Simulation summary

When KBa7Ni8O24 [P-6m2] is calculated with DFT-r2SCAN, the cell volume V is 528.8 Å³ and the number of atoms in the cell is 40.
We ran DFT-r2SCAN on tetragonal AgAu5 [P4/mmm] and found that its cell volume V is 104.9 Å³ and its number of atoms in the cell is 6.